Al(CO3)(OH) (space group P21) by DFT-HSE06 -> cell volume 149.0 Å³, number of atoms in the cell 14
orthorhombic Mn4CoNiGe4 (space group Pmn2_1) by DFT-r2SCAN -> volume of the unit cell 287.0 Å³, number of formula units Z 2, volume per atom 14.35 Å³
cubic NbBrCl (space group F-43m) by HSE06+D3 -> volume of the conventional unit cell 994.6 Å³, number of formula units Z 16
triclinic Al3NTe3 (space group P-1) by r2SCAN+rVV10 -> unit cell volume 760.2 Å³, number of atoms in the cell 28
tetragonal BaCa2PAs (space group P4mm) by PET-MAD-S 1.6 (machine-learned potential) -> unit-cell volume (Z = 1) 182.8 Å³
Dy2NiIr (space group P21/m) by DFT-r2SCAN -> cell volume 163.4 Å³, number of formula units Z 2, volume per atom 20.43 Å³
C14 HfFe2 by MACE-MPA-0 (machine-learned potential) -> unit-cell volume (Z = 4) 171.1 Å³, volume per atom 14.26 Å³
Pt9Li2Ag (space group P-3m1) by DFT-PBEsol -> volume of the unit cell 173.7 Å³, number of atoms in the cell 12, volume per atom 14.47 Å³
orthorhombic Pb3HfTi2S9 (space group Cmmm) by SevenNet-l3i5 (machine-learned potential) -> unit cell volume (Z = 2) 694.8 Å³, volume per atom 23.16 Å³
K5Sr3Nb4Mo4O24 (space group C2) by DFT-r2SCAN -> unit cell volume (80 atoms) 1008 Å³
tetragonal GeSb2S4 (space group I-4m2) by DFT-PBE -> conventional cell volume (14 atoms) 327.8 Å³
hexagonal Al2H3P3O9 (space group P6_3/m) by DFT-PBE -> volume of the unit cell (Z = 2) 402.8 Å³
trigonal Ba6PdPtIn (space group P312) by DFT-r2SCAN -> unit-cell volume 438.1 Å³, number of atoms in the cell 9
cubic NiRuGaAl (space group F-43m) by DFT-r2SCAN -> conventional cell volume 201.9 Å³, number of atoms in the cell 16
orthorhombic ordered Mg0.75Zn0.25O (space group Cmmm) by DFT-PBEsol -> conventional cell volume 151.0 Å³, number of atoms in the cell 16
monoclinic K3GaP2O8 (space group C2/m) by MACE-MPA-0 (machine-learned potential) -> conventional cell volume 385.0 Å³, number of atoms in the cell 28
orthorhombic PtPdGe2 (space group Pmn2_1) by PET-OMat-S (machine-learned potential) -> unit cell volume 134.1 Å³, number of atoms in the cell 8
trigonal CaZn2Sb2 (space group P-3m1) by PET-MAD-S 1.6 (machine-learned potential) -> unit cell volume (Z = 1) 127.2 Å³
Ta2RuRhCo2Al2 (space group P-4m2) by DFT-PBEsol -> volume of the conventional unit cell (8 atoms) 109.9 Å³
Sr3NbO6 (space group P21/c) by DFT-r2SCAN -> unit cell volume 304.8 Å³, number of formula units Z 2, volume per atom 15.24 Å³
triclinic Ti2Ta2C3 (space group P-1) by DFT-PBEsol -> unit cell volume (7 atoms) 82.73 Å³
In2TiO5 (space group C2/m) by DFT-r2SCAN -> volume of the unit cell (Z = 4) 382.7 Å³, volume per atom 11.96 Å³
Na3MoO4Cl (space group P4/nmm) by SCAN -> unit-cell volume (18 atoms) 288.5 Å³, volume per atom 16.03 Å³
orthorhombic W2In2BC (space group Amm2) by DFT-PBEsol -> unit-cell volume (12 atoms) 174.1 Å³, volume per atom 14.51 Å³